Simulation summary

AlB2-type tantalum diboride, uniaxially strained by -1% along [112̄0] by DFT (r2SCAN) => mean ε_trans 0.242 %
B₂PAs in I4̄2d, uniaxially strained by -3% along [110] by DFT (r2SCAN) => mean ε_trans 0.344 %
SiGe9 in I-4m2, -1.6% uniaxial strain along [110] by hybrid DFT (HSE06) => mean ε_trans 0.429 %
Ni₂Mo₃O₈ in P6₃mc, uniaxially strained by +2% along [0001] by DFT (r2SCAN) (remark: doubtful: a label or description may not fit the structure that was computed) => mean ε_trans -0.458 %
RhPdAs in P-62m, -2% uniaxial strain along [0001] by DFT (r2SCAN) => mean ε_trans 0.703 %
layered lithium niobite, uniaxially strained by -2.4% along [112̄0] by hybrid DFT (HSE06) => mean ε_trans 0.493 %
NbMoSeTe₃ in P6̄m2, uniaxially strained by -0.75% along [11̄00] by r2SCAN+rVV10 => mean ε_trans 0.199 %
LuScCu₂O₂Se₂ in P4mm, uniaxially strained by -1.5% along [110] by DFT (r2SCAN) => mean ε_trans 0.463 %